* In4Se3S2 (C2/m): r2SCAN+rVV10 unit cell volume (18 atoms) 438.1 Å³
* Fe2Mn (P-3m1): TM unit cell volume (Z = 1) 32.71 Å³